Ba2Al3GaO8 [P3] by HSE06 -> conventional cell volume 212.5 Å³, number of formula units Z 1, volume per atom 15.18 Å³
Ca2IrH4 [#139] by PBEsol -> cell volume V 178.4 Å³, number of formula units Z 2, volume per atom 12.74 Å³
Cs2MoO2S2 [#15] by MACE-MPA-0 (machine-learned potential) -> volume of the unit cell 858.7 Å³, number of formula units Z 4
CaSm3N [Pm-3m] by r2SCAN -> unit-cell volume (Z = 1) 134.7 Å³
Ca2FePdO6 [#14] by r2SCAN+U -> cell volume 223.4 Å³, number of atoms in the cell 20
Cs2Cu4ClF11 [#13] by r2SCAN -> unit cell volume 563.0 Å³, number of formula units Z 2
Na3YO3 [#221] by PBEsol -> volume of the unit cell (7 atoms) 99.69 Å³
ordered CoSi0.5Ge0.5 [#4] by r2SCAN -> volume of the unit cell 90.02 Å³, number of atoms in the cell 8, volume per atom 11.25 Å³
LiAg2Si [#225] by MS1 -> unit cell volume 236.2 Å³, number of formula units Z 4
Cr4PbO8 [R-3m] by PBE+U -> unit cell volume (hexagonal axes, Z = 3) 543.7 Å³, volume per atom 13.94 Å³
PtPb [#194] by HSE06 -> conventional cell volume 88.06 Å³, number of atoms in the cell 4, volume per atom 22.02 Å³
La2CI2 [P-3m1] by HSE06+D3(BJ) -> unit cell volume 149.1 Å³, number of formula units Z 1, volume per atom 29.82 Å³
Hg2Sn2P3Sb [#5] by PBEsol -> unit cell volume 434.3 Å³, number of formula units Z 2
Al4NPAs2 [#160] by GFN1-xTB (tight binding) -> cell volume V (hexagonal axes) 462.4 Å³, number of formula units Z 3, volume per atom 19.27 Å³
AgCuSn [#44] by PET-OMat-S (machine-learned potential) -> unit cell volume 109.1 Å³, number of atoms in the cell 6
ScNi4Au [#216] by LDA -> unit-cell volume (24 atoms) 295.1 Å³
Tl2Pb2Se3 [#12] by PET-MAD-S 1.6 (machine-learned potential) -> conventional cell volume 451.5 Å³, number of formula units Z 2
TiSn [#187] by PET-OMAD-S (machine-learned potential) -> unit cell volume (Z = 1) 55.95 Å³, volume per atom 27.98 Å³
B1 zirconium mononitride by PBEsol -> cell volume (8 atoms) 94.32 Å³
Mn2HF3 [#9] by r2SCAN+U -> unit cell volume 297.1 Å³, number of formula units Z 4, volume per atom 12.38 Å³
beta-germanium(IV) nitride by PBEsol -> conventional cell volume (14 atoms) 173.4 Å³, volume per atom 12.39 Å³
Tl2MgPu3O12 [#12] by r2SCAN -> cell volume (Z = 2) 617.4 Å³, volume per atom 17.15 Å³
TaNbPt [#69] by r2SCAN+rVV10 -> volume of the unit cell (Z = 8) 420.0 Å³
CeNi5In [P63/mmc] by r2SCAN -> unit cell volume 399.6 Å³, number of atoms in the cell 28, volume per atom 14.27 Å³